DFT results

[r²SCAN+rVV10] CaMgSe2 (P4/mmm): unit cell volume (4 atoms) = 93.08 Å³
[HSE06] trigonal YMgSiGe2 (P3m1, no. 156): unit cell volume = 107.3 Å³, number of formula units Z = 1
[PET-OMAD-S (machine-learned potential)] monoclinic Ag3Cu2Pt (Cm, no. 8): unit cell volume = 174.6 Å³, number of formula units Z = 2
[r2SCAN] tetragonal Al4Co2Ru3Nb (P4mm, no. 99): unit cell volume = 131.8 Å³, number of atoms in the cell = 10, volume per atom = 13.18 Å³
[r2SCAN] Co2Al3V5O20 (Cmcm): unit cell volume = 1280 Å³, number of atoms in the cell = 120
[PBEsol] tetragonal SnCdO2 (P4/nmm, no. 129): unit cell volume (8 atoms) = 156.6 Å³
[r²SCAN+rVV10] tetragonal Ni8Re (I4/mmm, no. 139): unit cell volume = 193.3 Å³, number of atoms in the cell = 18, volume per atom = 10.74 Å³
[r2SCAN] rhombohedral Co2Ag3Ti3 (R-3m, no. 166) (remark: doubtful: a missing or small moment may come from starting with too little spin, or none): unit cell volume (hexagonal axes, Z = 3) = 359.7 Å³
[PBE+U] orthorhombic EuKSb3 (Fddd, no. 70): unit cell volume = 2776 Å³, number of formula units Z = 16
[PBE] trigonal Ta5C2S4 (P3m1, no. 156): unit cell volume = 196.4 Å³, number of atoms in the cell = 11
[PBE] Li2Ni11CdBi7 (Pm): unit cell volume (Z = 1) = 370.4 Å³
[PBEsol] rhombohedral Zn3Cd2S4Se (R3m, no. 160): unit cell volume (hexagonal axes, 30 atoms) = 660.5 Å³
[HISS] HfTa3Pd2Sb6 (Fmm2): unit cell volume = 979.2 Å³, number of formula units Z = 4
[r2SCAN] hexagonal AgBaP (P63/mmc, no. 194): unit cell volume = 157.0 Å³, number of formula units Z = 2
[r2SCAN] RbKNaAs (P63mc): unit cell volume = 273.5 Å³, number of formula units Z = 2
[PBE+D3(BJ)] rock-salt MgS (Fm-3m): unit cell volume = 140.4 Å³, number of formula units Z = 4
[PET-OMat-S (machine-learned potential)] tetragonal CuNiCo5 (I4mm, no. 107): unit cell volume (Z = 2) = 153.9 Å³
[r2SCAN] CsFeGeO4 (C2): unit cell volume = 510.7 Å³, number of atoms in the cell = 28
[PBEsol] tetragonal Al4GaN5 (I-4, no. 82): unit cell volume (20 atoms) = 213.1 Å³
[r2SCAN] orthorhombic Zn3MgTe4 (Amm2, no. 38): unit cell volume = 477.6 Å³, number of atoms in the cell = 16, volume per atom = 29.85 Å³
[PBEsol] β-BeO: unit cell volume (Z = 4) = 56.81 Å³
[PBEsol] Hg2O (Pn-3m): unit cell volume (6 atoms) = 136.4 Å³
[PBEsol] tetragonal CuFe (P4/mmm, no. 123): unit cell volume = 22.59 Å³, number of formula units Z = 1
[r²SCAN+rVV10] orthorhombic ZnTbCsTeSe2 (Cmcm, no. 63): unit cell volume (Z = 4) = 790.3 Å³